Simulation summary

According to HSE06 hybrid DFT, half-Heusler LiAlSi has a magnetic moment of 0.0 μB per atom.
At the r2SCAN meta-GGA level, antimony sulfide (Sb2S3) (#166) shows a magnetic moment of 0.0 μB per atom.
At the r2SCAN meta-GGA level, SrNi2Ge2 (#139) shows a magnetic moment of 0.0 μB per atom.
At the r2SCAN meta-GGA level, Li7MgB7 (#187) shows a magnetic moment of 0.0 μB per atom.